{"compound": "orthorhombic NO2SrW", "space_group": "Pmma", "method": "r2SCAN meta-GGA", "E_f [eV atom⁻¹]": -2.2}
{"compound": "Pb2UO2(PO4)2", "space_group": "P-1", "method": "r2SCAN meta-GGA", "E_f [eV atom⁻¹]": -2.5}
{"compound": "monoclinic BaC3Cd2N6", "space_group": "C2/m", "method": "DFT-LDA", "remark": "doubtful: it includes the strain energy of another functional's geometry", "E_f [eV atom⁻¹]": -0.3}
{"compound": "cubic BeCd3Te4", "space_group": "P-43m", "method": "r2SCAN+rVV10", "E_f [eV atom⁻¹]": -0.5}
{"compound": "tetragonal lead hafnate (PbHfO3)", "space_group": "P4mm", "method": "DFT (PBEsol)", "E_f [eV atom⁻¹]": -2.7}
{"compound": "cubic holmium dodecaboride (HoB12)", "space_group": "Fm-3m", "method": "SevenNet-l3i5 (machine-learned potential)", "E_f [eV atom⁻¹]": -0.3}
{"compound": "orthorhombic BiSbTi4", "space_group": "Cmmm", "method": "r2SCAN meta-GGA", "E_f [eV atom⁻¹]": -0.3}
{"compound": "AuCuIn2O2Se2", "space_group": "P-4m2", "method": "HSE06 hybrid DFT", "remark": "doubtful: it includes the strain energy of another functional's geometry", "E_f [eV atom⁻¹]": -0.6}
{"compound": "triclinic Cd3GaPd8", "space_group": "P1", "method": "r2SCAN+D3(BJ)", "E_f [eV atom⁻¹]": -0.4}
{"compound": "tetragonal AlNi2Ru4Si3Ti2", "space_group": "I4mm", "method": "r2SCAN meta-GGA", "E_f [eV atom⁻¹]": -0.6}
{"compound": "triclinic CoK2O10Si4", "space_group": "P-1", "method": "r2SCAN+U", "E_f [eV atom⁻¹]": -2.8}
{"compound": "Li3PSe4", "space_group": "I-42m", "method": "r2SCAN+D4", "E_f [eV atom⁻¹]": -0.9}
{"compound": "orthorhombic FeTaZr", "space_group": "Imma", "method": "r2SCAN meta-GGA", "E_f [eV atom⁻¹]": -0.1}
{"compound": "monoclinic Mg3Rh2Sr4", "space_group": "C2/m", "method": "r2SCAN meta-GGA", "E_f [eV atom⁻¹]": -0.2}
{"compound": "tetragonal terbium thiophosphate (TbPS4)", "space_group": "I41/acd", "method": "HSE06 hybrid DFT", "E_f [eV atom⁻¹]": -1.2}
{"compound": "GeIrSi", "space_group": "Pnma", "method": "PET-OMat-S (machine-learned potential)", "E_f [eV atom⁻¹]": -0.3}
{"compound": "MoMn3B4", "space_group": "Pm", "method": "RPA@PBEsol", "remark": "doubtful: it includes the strain energy of another functional's geometry", "E_f [eV atom⁻¹]": -0.4}
{"compound": "orthorhombic BNi3Sr", "space_group": "Imma", "method": "DFT-LDA", "remark": "doubtful: it includes the strain energy of another functional's geometry", "E_f [eV atom⁻¹]": -0.2}
{"compound": "monoclinic FMn3O5", "space_group": "P2/m", "method": "r2SCAN+U", "E_f [eV atom⁻¹]": -2.0}
{"compound": "orthorhombic AlB2CoFe", "space_group": "Amm2", "method": "r2SCAN meta-GGA", "E_f [eV atom⁻¹]": -0.3}
{"compound": "trigonal AsHfOs", "space_group": "P31m", "method": "r2SCAN+rVV10", "E_f [eV atom⁻¹]": -0.6}
{"compound": "tetragonal Re2V", "space_group": "I4/mmm", "method": "RPA@r2SCAN", "E_f [eV atom⁻¹]": -0.2}
{"compound": "CoPdH2", "space_group": "C2/m", "method": "r2SCAN meta-GGA", "E_f [eV atom⁻¹]": 0.0}
{"compound": "Sc4PSb3", "space_group": "Cmmm", "method": "mBEEF", "E_f [eV atom⁻¹]": -1.1}
{"compound": "YHfAu4", "space_group": "P4/mmm", "method": "r2SCAN meta-GGA", "E_f [eV atom⁻¹]": -0.8}
{"compound": "tetragonal GaHfPd6", "space_group": "P4/mmm", "method": "r2SCAN meta-GGA", "E_f [eV atom⁻¹]": -0.7}
{"compound": "monoclinic NpO5RbTi", "space_group": "C2/c", "method": "r2SCAN+U", "E_f [eV atom⁻¹]": -3.0}
{"compound": "orthorhombic potassium tetrafluoroferrate(III) (KFeF4)", "space_group": "Pnma", "method": "r2SCAN+U", "E_f [eV atom⁻¹]": -2.8}
{"compound": "tetragonal Ag4AsBa2Sn3", "space_group": "P-4m2", "method": "r2SCAN meta-GGA", "E_f [eV atom⁻¹]": -0.4}
{"compound": "orthorhombic CuSc2Zn", "space_group": "Cmcm", "method": "r2SCAN meta-GGA", "E_f [eV atom⁻¹]": -0.3}
{"compound": "monoclinic AgAl2IO3", "space_group": "Cm", "method": "HSE06 hybrid DFT", "E_f [eV atom⁻¹]": -1.9}
{"compound": "monoclinic As2Cu2Ge3Te2", "space_group": "Pc", "method": "r2SCAN+rVV10", "E_f [eV atom⁻¹]": 0.0}